Task: estimate the r2SCAN result for monoclinic Pd₈Al₂Sb (space group C2/m).
Answer: bulk modulus K 144 GPa

Q: What does r2SCAN+D4 give for orthorhombic ordered Al₀.₈Ga₀.₂N (space group Immm) (-2.4% biaxial strain in the (001) plane)?
A: The strain energy per atom is 22.26 meV/atom and the mean biaxial stress (tension positive) is -18.42 GPa.

Task: estimate the r2SCAN result for tetragonal ordered Mg₀.₉₃₇₅Zn₀.₀₆₂₅O (space group P4/mmm).
Answer: cell volume per atom 9.3 Å³ per atom

Q: What does r2SCAN give for tetragonal GdMg₂Sn (space group P4/mmm)?
A: The rigidity modulus is 41 GPa and the E is 99 GPa.

Task: estimate the LDA result for BeZn2S3 (space group Imm2) (at 6 GPa).
Answer: ε(0) 8.0

Task: estimate the r2SCAN+rVV10 result for monoclinic Sc₂Te₃ (space group C2/m).
Answer: root mean square displacement (RMSD) of Sc along the crystallographic a axis at 298 K 0.102 Å, square root of the b-axis mean-square displacement of Sc at 298 K 0.101 Å, u_rms of Sc along c at 298 K 0.109 Å, root mean square displacement (RMSD) of Te along the crystallographic a axis at 298 K 0.099 Å, square root of the b-axis mean-square displacement of Te at 298 K 0.098 Å and u_rms of Te along c at 298 K 0.101 Å

Q: What does r2SCAN give for the 99Ru Mössbauer effect in cubic Sc₂RuAu (space group Fm3̄m)?
A: The δ(Ru) relative to metallic Ru is -0.03 mm/s and the eQV_zz(Ru) is 0.00 mm/s.

Task: estimate the r2SCAN result for orthorhombic La₄SiO₈ (space group Pnma).
Answer: rigidity modulus 44.4 GPa, E 118 GPa, Poisson ratio 0.33, mass density 5.89 g cm⁻³, bulk modulus under hydrostatic loading 115 GPa and AU 0.28

Q: What does r2SCAN+rVV10 give for triclinic MgAl₂TeSe₃ (space group P1) (at 600 K)?
A: The cubic anharmonicity of the forces at classical thermal amplitudes as a percentage of the harmonic term is 26, the percentage contribution of four-phonon processes to the scattering of heat-carrying phonons is 14 and the 100 × κC/(κP + κC) is 3.

Q: What does r2SCAN+rVV10 give for triclinic C₂₂H₂₄CoN₄O₈ (space group P1̄)?
A: The electric field gradient Vzz at Co is 11.5 ×10²¹ V/m², the EFG asymmetry parameter η at the Co site is 0.26, the Co quadrupolar coupling constant CQ (absolute value) is 117 MHz and the highest-frequency Co NQR line is 24.9 MHz.

Q: What does r2SCAN+rVV10 give for hexagonal Rb₂NaP (space group P6₃/mmc)?
A: The formation energy from the elements is -0.37 eV per atom.

Task: estimate the LDA result for the Nb_Se× defect (site 2 of 3) in a sheet of Nb₂Mo₃S₇Se₃ (30-atom cell, from the pure elements) (remark: doubtful: it includes the strain energy of another functional's geometry).
Answer: energy of formation 3.39 eV

Task: estimate the r2SCAN result for hexagonal TiNb₂B₆ (space group P6/mmm).
Answer: electric field gradient Vzz at Ti 1.70 ×10²¹ V/m², EFG asymmetry parameter η at the Ti site 0.00, Ti quadrupolar coupling constant CQ (absolute value) 10.2 MHz, highest-frequency Ti NQR line 2.18 MHz, electric field gradient Vzz at Nb 4.79 ×10²¹ V/m² and EFG asymmetry parameter η at the Nb site 0.00

Task: estimate the r2SCAN result for hexagonal Cs₂S₂O₆ (space group P6₃mc) (remark: signs depend on the cell's orientation).
Answer: r13^ion -1.28 pm/V, r51^ion -0.29 pm/V and r33^ion 0.41 pm/V

Task: estimate the r2SCAN with HSE06 band edges result for the Se_Sb defect in half-Heusler TiCoSb (space group F4̄3m) (remark: further charges may be stable).
Answer: transition level ε(+/0) measured from the VBM 1.37 eV and transition level ε(+/0) measured down from the CBM 0.03 eV

Task: estimate the PBEsol result for monoclinic ZnMoO₄ (space group P2₁/c) (-1% biaxial strain in the (001) plane).
Answer: calculated band gap 4.22 eV
In experiments on unstrained ZnMoO4 (wolframite, P2/c), the band gap is 3.22 eV.

Q: What does TASK give for cubic Na3SbSe4 (space group I-43m)?
A: The calculated minimum direct band gap is 1.702 eV.

Q: What does r2SCAN give for LaPdSbH (space group P3m1)?
A: The free-carrier plasma frequency is 3.91 eV, the rms band velocity at the Fermi level is 7.40 ×10⁵ m/s, the figure of merit ρ0λ is 24.1 ×10⁻¹⁶ Ω m², the ħω_p,min is 3.07 eV, the max. plasma freq. is 5.19 eV and the ρλ product along the best axis is 13.8 ×10⁻¹⁶ Ω m².

Q: What does r2SCAN give for tetragonal La₂Pt₃GeSi₄ (space group P4̄m2)?
A: The DOS at the Fermi level (SOC included) is 0.28 per eV per atom.

Q: What does r2SCAN give for the (110) surface of cubic Hf₄N (space group Pm3̄m) (a half-occupied layer of Hf₂N termination above 2 Hf)?
A: The vertical relaxation of surface nitrogen (negative towards the centre of the slab) is -0.96 Å.

Task: estimate the PBEsol result for In5P3AsSb (space group R3m).
Answer: formation energy from the elements -0.14 eV per atom

Q: What does r2SCAN give for tetragonal HfMn₂Ge₂ (space group I4/mmm)?
A: The average partial charge on hafnium by Bader partitioning is 1.59 e, the average partial charge on manganese by Bader partitioning is 0.28 e and the average partial charge on germanium by Bader partitioning is -1.08 e.

Q: What does TPSSh give for tetragonal AlGa₂PAs₂ (space group I4̄m2)?
A: The calculated band gap is 2.04 eV.

Q: What does r2SCAN+rVV10 give for trigonal CsCaNpCl₆ (space group P3̄1c)?
A: The closest Ca–Cl contact distance is 2.73 Å, the closest Np–Cl contact distance is 2.75 Å and the closest Cs–Cl contact distance is 3.43 Å.